strontium protactinium sulfide (Sr2PaS4) (Pbam); r²SCAN+rVV10 shifted to the HSE06 gap; RI (long-wavelength limit): 2.18; electronic part of the relative permittivity (ε_el): 4.76; optical constant n at 589 nm: 2.30; birefringence in the long-wavelength limit: 0.037; Δn(589 nm): 0.038; threshold energy for direct absorption of 1 per micrometer: 2.25 eV
Sr-Ir-Pt compound Sr2IrPt (R3m), lattice parameters set to Sr2IrNi values; DFT (r2SCAN); calculated E_gap: 0.0 eV
MgMnTeO6 (P312); r²SCAN+U; Mg-projected mean phonon frequency: 258 cm^-1; Mn-projected mean phonon frequency: 358 cm^-1; Te-projected mean phonon frequency: 256 cm^-1; O-projected mean phonon frequency: 493 cm^-1
tetragonal BaO2 (I4/mmm); hybrid DFT (HSE06); calculated E_gap: 3.8 eV